According to r2SCAN, PrCdTl in P6<sub>3</sub>/mmc has a total m<sub>s</sub> (with SOC, excl. 4f) of 0.13 μB per formula unit.